Simulation summary

When Hg3 S4 Te2 Zn3 (Cm) is calculated with GGA-PBEsol, the cell volume (24 atoms) is 599.5 Å³ and the volume per atom is 24.98 Å³.